Computed values

formula & symmetry & theory & result \\
\hline
HgPd$_{2}$F$_{6}$ & No. 146 & DFT-HSE06 & unit cell volume (hexagonal axes, Z = 3) 432.3 Å³ \\
PtPdNi2 & Cmmm & PET-OMat-S (machine-learned potential) & unit cell volume (8 atoms) 105.9 Å³ \\
arsenic pentachloride (AsCl$_{5}$) & No. 215 & DFT-r2SCAN & unit cell volume 193.5 Å³; number of atoms in the cell 6; volume per atom 32.25 Å³ \\
CsYS$_{2}$ & No. 166 & DFT-PBEsol & volume of the conventional unit cell (hexagonal axes, 12 atoms) 335.8 Å³; volume per atom 27.99 Å³ \\
Sr$_{2}$(HF$_{2}$)F$_{5}$ & No. 164 & DFT-r2SCAN & conventional cell volume (Z = 1) 163.8 Å³ \\
yttrium tantalate (YTaO$_{4}$) & No. 4 & r²SCAN+rVV10 & volume of the unit cell 140.7 Å³; number of formula units Z 2 \\
La$_{2}$Pd$_{12}$Sb$_{7}$ & No. 147 & DFT-r2SCAN & cell volume V (21 atoms) 417.7 Å³; volume per atom 19.89 Å³ \\
LiFe6PdN2 & Cmme & DFT-r2SCAN & cell volume (40 atoms) 444.8 Å³ \\
Ti$_{2}$RuAl & No. 123 & DFT-PBEsol & conventional cell volume (Z = 1) 59.49 Å³ \\
GaB3N4 & C2/m & r²SCAN+D3(BJ) & unit cell volume (32 atoms) 318.7 Å³ \\
Hf$_{3}$Ge$_{2}$ & No. 127 & DFT-PBE & unit cell volume 190.2 Å³; number of formula units Z 2 \\
Mg2GaN & R-3m & DFT-r2SCAN & conventional cell volume (hexagonal axes) 186.0 Å³; number of formula units Z 3; volume per atom 15.50 Å³ \\